DFT results

Sc3AlCrN5 (R3m) by r²SCAN → volume of the unit cell (hexagonal axes) 305.7 Å³, number of formula units Z 3
ScLiAs$_2$O$_7$ (#5) by r²SCAN → unit cell volume 273.9 Å³, number of formula units Z 2
hexagonal close-packed Pd by r²SCAN → volume of the conventional unit cell 30.08 Å³, number of atoms in the cell 2
Na$_2$KBN$_2$ (#139) by r²SCAN → unit cell volume (Z = 2) 181.8 Å³, volume per atom 15.15 Å³
BeHgZn3S3Te2 (Cm) by r2SCANh → cell volume (20 atoms) 455.6 Å³
CrCuCoS$_4$ (#16) by optPBE-vdW → cell volume 145.2 Å³, number of formula units Z 1
AuCa$_2$O$_2$I (#166) by LDA → unit cell volume (hexagonal axes, Z = 3) 360.1 Å³
CeYH2Br4 (P-6m2) by r2SCAN+rVV10 → volume of the unit cell (Z = 1) 186.5 Å³